Simulation summary

Crystal  Space group  Method  Result
orthorhombic chromium hafnium oxide CrHfO5  Pnnm  r²SCAN+rVV10  volume of the conventional unit cell 348.6 Å³; number of atoms in the cell 28
HfV2S4Se2  P-3m1  HSE06+D3(BJ)  unit cell volume 171.5 Å³; number of formula units Z 1; volume per atom 19.05 Å³
orthorhombic BBO (BaB2O4)  Imma  DFT-r2SCAN  conventional cell volume 328.4 Å³; number of formula units Z 4
monoclinic barium aluminum hydride Ba2AlH7  C2/c  DFT-r2SCAN  unit-cell volume (Z = 8) 1126 Å³; volume per atom 14.07 Å³
Cd4ZnSeTe4  Cm  DFT-HSE06  unit cell volume (20 atoms) 652.4 Å³
orthorhombic AsLaOZn  Cmcm  DFT-r2SCAN  unit cell volume (Z = 4) 292.0 Å³
tetragonal tungsten boride W3B2  P4/mbm  DFT-r2SCAN  cell volume 114.6 Å³; number of formula units Z 2
tetragonal strontium platinum lithium antimonide Sr2Pt3LiSb4  P-4m2  PET-OMAD-S (machine-learned potential)  unit cell volume 229.6 Å³; number of atoms in the cell 10
orthorhombic chromium tantalate (CrTaO4)  Cmmm  MACE-MPA-0 (machine-learned potential)  conventional cell volume 135.2 Å³; number of formula units Z 2
monoclinic Al2As2In6P3Sb3  Cm  DFT-PBEsol  conventional cell volume 896.0 Å³; number of formula units Z 2
orthorhombic lead zirconium niobium oxide Pb2ZrNbO6  Pmm2  DFT-PBE  unit cell volume 143.7 Å³; number of atoms in the cell 10; volume per atom 14.37 Å³
rhombohedral In7P2Sb5  R3m  DFT-r2SCAN  cell volume (hexagonal axes, Z = 3) 1362 Å³
alpha-calcium nitride  -  r²SCANh  unit cell volume (80 atoms) 1481 Å³
orthorhombic silver copper nickel germanide Ag4CuNiGe2  Pmm2  MACE-MPA-0 (machine-learned potential)  conventional cell volume 128.8 Å³; number of formula units Z 1
rhombohedral Cd5S2Se3  R-3m  PET-OMAD-S (machine-learned potential)  unit cell volume (hexagonal axes) 638.2 Å³; number of formula units Z 3; volume per atom 21.27 Å³
rhombohedral F5LiMnNa4O  R3m  r²SCAN+U  cell volume (hexagonal axes, 36 atoms) 443.2 Å³; volume per atom 12.31 Å³